compound, space group, functional, result
Li2O, Fm-3m, GGA-PBEsol, unit-cell volume (Z = 4) 96.43 Å³; volume per atom 8.036 Å³
CuTaWO6, P-42_1m, r2SCANh, unit-cell volume 210.6 Å³; number of formula units Z 2; volume per atom 11.70 Å³
Pd4Cu3, R3, EAM (force field), unit-cell volume (hexagonal axes) 287.3 Å³; number of formula units Z 3
Zr3Ga3Al2, Pmmm, mBEEF, unit-cell volume 144.8 Å³; number of formula units Z 1
As3SbSTe5, R3m, PET-OMat-S+D3(BJ) (machine-learned potential), "unit-cell volume (hexagonal axes, Z = 3) 801.7 Å³; volume per atom 26.72 Å³"
spinel cadmium indium sulfide, -, r2SCAN meta-GGA, unit-cell volume 1301 Å³; number of atoms in the cell 56
SrHg2P2, P-3m1, r2SCAN+rVV10, unit-cell volume (Z = 1) 119.1 Å³; volume per atom 23.83 Å³
C5H13NO7, P2_1, r2SCAN+rVV10, unit-cell volume (52 atoms) 416.0 Å³
ordered Cd0.2Zn0.8S0.6Te0.4, Imm2, HSE06 hybrid DFT, unit-cell volume 488.2 Å³; number of atoms in the cell 20
MgZnO2, P3m1, GGA-PBEsol, unit-cell volume 47.42 Å³; number of atoms in the cell 4; volume per atom 11.86 Å³
manganese metavanadate (MnV2O6), C2/m, r2SCAN+U, unit-cell volume 234.9 Å³; number of formula units Z 2
PON, C2, GGA-PBE, unit-cell volume 558.9 Å³; number of atoms in the cell 30
FeRuRh8Ni2, Cm, MACE-MPA-0 (machine-learned potential), unit-cell volume (Z = 2) 324.2 Å³
Sr2Mn2Co4Ni4Be3Si3As4, I4/mmm, r2SCAN meta-GGA, unit-cell volume (44 atoms) 619.5 Å³
MgSn3Se3Te, Pmm2, r2SCAN meta-GGA, unit-cell volume (8 atoms) 218.2 Å³
BaAg2S2, I4/mmm, PET-OMat-S (machine-learned potential), unit-cell volume (Z = 2) 231.7 Å³; volume per atom 23.17 Å³